DFT results

| Formula | Symmetry | System | experimental value | Theory | Remark | Formation energy per atom [eV per atom] |
|---|---|---|---|---|---|---|
| BaTi₅GaN₂ | #57 | - | - | r2SCAN | - | -1.1 |
| CoSb₂ | #140 | - | CoSb2 (P21/c): formation enthalpy -54 kJ/mol, or -0.187 eV/atom (298 K) | LDA | - | 0.2 |
| Hf₃Cu | #123 | - | - | r2SCAN | - | -0.1 |
| K₂SrMgSb₂ | #26 | - | - | r2SCAN+rVV10 | - | -0.9 |
| Ca₂RhZn₆ | #164 | - | - | r2SCAN | - | -0.3 |
| K₂AuAsS₄ | #11 | - | - | r2SCAN+rVV10 | - | -0.8 |
| Ba6RhSn2 | P21/c | - | - | r2SCAN | - | -0.6 |
| Sc₅GaN₆ | #123 | - | - | WC | doubtful: it includes the strain energy of another functional's geometry | -1.8 |
| Hf₃Zr₂Co₂ | #12 | - | - | SevenNet-0 (machine-learned potential) | - | -0.3 |
| Cs₄RbU₃O₁₂ | #229 | - | - | r2SCAN | - | -2.8 |
| Cu₈AuZn₄ | #25 | - | - | r2SCAN | - | 0.0 |
| Cu₂P₂O₇ | #43 | - | - | r2SCAN | - | -1.8 |
| MgTa₃B₈ | #191 | - | - | BLYP | - | -0.5 |
| Nd2Ir3Ge5 | Ibam | - | - | r2SCAN | - | -0.8 |
| Ag₃Sn | #44 | - | Ag3Sn (Pmmn): formation enthalpy -16.8 kJ/mol (298 K) | RPA@r2SCAN | - | 0.0 |
| In2HfBr6 | C2/m | - | - | GAM | - | -1.1 |
| nadorite (PbSbO₂Cl) | - | - | - | r2SCAN+rVV10 | - | -1.5 |
| BaAg₅ | #191 | - | - | r2SCAN | - | -0.2 |
| ordered RhAl₀.₅Ga₀.₅ | #166 | superlattice period 4 + 4 | - | r2SCAN | - | -1.0 |
| Hf₃TaMn₄ | #123 | - | - | r2SCAN | doubtful | 0.0 |
| RbSbF₆ | #148 | - | - | HSE06 | - | -2.7 |
| Ti₃Al₀.₅Si₀.₅C₂ | #194 | disordered solid solution | - | r2SCAN | - | -0.9 |
| Co2P | Fm-3m | - | Co2P (Pnma): formation enthalpy -44.8 kcal/mol (298 K) | r2SCAN | - | -0.5 |
| SrCo3Si7 | R-3c | - | - | r2SCAN | - | -0.3 |
| Ca₂ZrPt₃Si₄ | #115 | - | - | r2SCAN | - | -0.9 |
| ZnAsS | #31 | - | - | LDA | - | -0.2 |
| Eu₆ReO₁₂ | #148 | - | - | r2SCAN | - | -2.9 |
| Ti₁.₁₆₇V₃.₈₃₃Te₄ | #87 | disordered solid solution | - | r2SCAN | The cell didn't keep the structure that is given, since the atoms of one kind of site moved 0.19 Å together and it was strained by 4%, so its values are those of a distorted form | -0.6 |
| Rb₄MgU₃O₁₂ | #229 | - | - | r2SCAN | - | -2.9 |
| TiAgSn | #194 | - | - | PBEsol | - | -0.2 |
| BaSrAu | #107 | - | - | r2SCAN+rVV10 | - | -0.5 |
| Ga₃Sn₅ | #123 | - | - | r2SCAN | - | 0.2 |